First-principles data

r²SCAN+U+rVV10 gives α-CrF4 a volume of the conventional unit cell of 238.0 Å³, a number of formula units Z of 4 and a volume per atom of 11.90 Å³.
r²SCAN+rVV10 gives TlInS [P21/m] a volume of the conventional unit cell (Z = 2) of 166.3 Å³.
r2SCAN gives Fe2P3O10Cl [Pc] a volume of the conventional unit cell (Z = 2) of 484.2 Å³.
HSE06 gives Ba3In2O6 [I4/mmm] a volume of the conventional unit cell of 380.4 Å³ and a number of atoms in the cell of 22.